Crystal, Symmetry, System, Functional, Result, experiment
thallium mercury ruthenium chloride TlHgRuCl6, C2, -, r2SCAN+rVV10 shifted to the HSE06 gap, calculated onset above band gap 0.02 eV; onset of direct absorption at 10 per μm 1.87 eV; direct absorption at 589 nm 6.7 per μm; efficiency of an ideal solar cell 0.5 μm thick by direct absorption 23.8 %, -
magnesium antimonide MgSb, Pbca, -, r2SCAN and r2SCAN+rVV10, static dielectric constant 18, -
Cu2MgSnS4, I-42m, -, r2SCAN+rVV10, density 4.06 g/cm³; energy above competing phases 29 meV/atom; cohesive energy 3.96 eV/atom, -
hafnium tungsten niobium carbide HfWNbC3, P3m1, "N on the C site (next to 3 Hf and 3 W), 16.7% N substitution", HSE06 hybrid DFT, density of states within about 0.4 eV of the Fermi level 0.251 states/eV per atom, -
C2ClNO, P-1, pressurized to 1.5 GPa, MGGAC, calculated smallest direct gap 3.991 eV, -
Mg6IrZn, I4/mmm, "Pt substituting for Ir, 20% Pt", TM, density of states within about 0.4 eV of the Fermi level 0.317 states/eV per atom, -
AgCuHgSiS4, I-4, evaluated at temperature T = 300 K, r2SCAN meta-GGA, lattice thermal conductivity (a) 0.88 W/(m K); lattice thermal conductivity (b) 0.88 W/(m K); lattice thermal conductivity (c) 0.51 W/(m K), -
HfGeS, I4/mmm, -, r2SCAN meta-GGA, mean interband ε2 from 800 to 2500 nm 5.7, -
SrZn2Bi2 intermetallic, Fmmm, -, r2SCAN+rVV10, reflectance (450 nm) 57 %; reflectance (550 nm) 55 %; reflectance (633 nm) 51 %; reflectance (650 nm) 51 %, -
cesium manganese chloride Cs2MnCl6, Fm-3m, "(110) surface, t_film = 3.6 Å", r2SCAN meta-GGA, calculated band gap 1.8 eV, -
Cu3Au-type CrPt3, -, -, DFT-LDA, density of states within about 0.4 eV of the Fermi level 1.061 states/eV per atom; spin polarisation near the Fermi level 59.51 %; largest spin moment on one atom 2.390 μB; magnetocrystalline anisotropy (positive for an easy axis) 0.000 meV/atom; magnetocrystalline anisotropy per volume (positive for an easy axis) 0.000 MJ/m³; orbital moment of the most magnetic element 0.148 μB, "ordered moment = 2.22 μB (for Cr, 300 K, ordered alloy)"
strontium copper phosphide SrCu4P2, P42/mnm, -, r2SCAN meta-GGA, mean Bader basin volume (Sr) 15.9 Å³; mean Bader basin volume (Cu) 12.7 Å³; mean Bader basin volume (P) 19.2 Å³, -
mercury gallium sulfide HgGa2S2, R-3m, -, G0W0@r2SCAN, calculated band gap by G0W0 2.45 eV, -
lanthanum iridium antimonide La3IrSb, Pnma, -, r2SCAN+rVV10, states at the Fermi level 0.81 per eV per atom, -
NaPd3Sn2, P6mm, -, r2SCAN meta-GGA, quadrupole coupling size (Pd) 68.3 MHz; highest NQR line (Pd) 20.4 MHz; field gradient Vzz (Sn) -19.8 ×10²¹ V/m²; field gradient's asymmetry (Sn) 0.00, -
ytterbium rhodium arsenide Yb4Rh7As6, Im-3m, -, r2SCAN meta-GGA, mean Bader charge (Yb) 1.51 e; mean Bader charge (Rh) -0.46 e; mean Bader charge (As) -0.47 e, -